Computed values

r2SCAN gives the 155Gd Mössbauer resonance in hexagonal In3AgPdNiGd3 (No. 174) an isomer shift against a source in SmPd3 (Gd) of 0.36 mm/s, a quadrupole coupling (Gd) of 1.12 mm/s, a field gradient Vzz (Gd) of 2.54 ×10²¹ V/m² and a field gradient's asymmetry (Gd) of 0.11.
r2SCAN+rVV10 predicts that the 155Gd Mössbauer resonance in cubic GdKFr2I6 (No. 225) has an isomer shift against a source in SmPd3 (Gd) of 0.52 mm/s and a quadrupole coupling (Gd) of 0.00 mm/s.
r2SCAN+rVV10 predicts that the 155Gd Mössbauer resonance in orthorhombic ZnGdKSe3 (No. 63) has an isomer shift against a source in SmPd3 (Gd) of 0.52 mm/s, a quadrupole coupling (Gd) of 3.36 mm/s, a field gradient Vzz (Gd) of 7.63 ×10²¹ V/m² and a field gradient's asymmetry (Gd) of 0.17.
r2SCAN predicts that the 155Gd Mössbauer resonance in tetragonal Ag2GdSi2 (No. 139) has an isomer shift against a source in SmPd3 (Gd) of 0.67 mm/s, a quadrupole coupling (Gd) of 2.12 mm/s, a field gradient Vzz (Gd) of 4.81 ×10²¹ V/m² and a field gradient's asymmetry (Gd) of 0.01.
r2SCAN predicts that the 155Gd Mössbauer resonance in orthorhombic MnGdB4 (No. 55) has an isomer shift against a source in SmPd3 (Gd) of 0.48 mm/s, a quadrupole coupling (Gd) of -1.74 mm/s, a field gradient Vzz (Gd) of -3.95 ×10²¹ V/m² and a field gradient's asymmetry (Gd) of 0.51.